Calculated properties

Formula & Space group & Theory & Remark & Result \\
\hline
Pb$_{15}$TiO$_{17}$ & No. 25 & r²SCAN+rVV10 & - & total spin moment 0.00 μB per formula unit \\
CrPbSTe & No. 160 & DFT (PBEsol) & not the ground state & M$_{tot}$ 2.80 μB per formula unit \\
CuCd$_2$GaS$_4$ & No. 8 & r2SCAN meta-GGA & - & total magnetic moment 0.00 μB/formula unit \\
HgZr$_2$AsTe$_2$ & No. 164 & r2SCAN meta-GGA & - & total magnetic moment per formula unit 0.00 μB \\
SrPtAl$_2$ & No. 63 & r2SCAN meta-GGA & - & total spin moment 0.00 μB per formula unit \\
LiHgAsO$_4$ & No. 82 & r2SCAN meta-GGA & - & total magnetic moment 0.00 μB/formula unit \\
Ba$_2$UTiTe$_7$ & No. 62 & r²SCAN+rVV10 & - & net magnetic moment 2.40 μB per formula unit \\
monazite-type CaSeO$_4$ & - & r2SCAN meta-GGA & - & total spin moment 0.00 μB per formula unit \\
Sr$_2$Au$_3$Cd$_5$ & No. 72 & r2SCAN meta-GGA & - & net magnetic moment 0.00 μB/formula unit \\
Mg(BF4)F & C2/c & r2SCAN meta-GGA & - & magnetic moment 0.00 μB per formula unit \\
ZrTiCr$_4$ & No. 164 & r2SCAN meta-GGA & - & magnetic moment 0.00 μB per formula unit \\
KNiF$_5$ & No. 33 & r2SCAN meta-GGA & - & magnetic moment 0.00 μB/formula unit \\
VS2 & P-6m2 & rev-vdW-DF2 & other calculations of this phase find no net moment & total magnetization per formula unit 0.74 μ_B \\
EuTa4C2N3 & P63mc & r2SCAN meta-GGA & - & M$_{tot}$ 0.00 μB per formula unit \\
NiPt3 & P4/mmm & DFT-LDA & not the ground state & total magnetic moment 0.80 μB per formula unit \\
C14 ZrMn$_2$ & - & DFT-LDA & - & net magnetic moment 0.00 μB per formula unit \\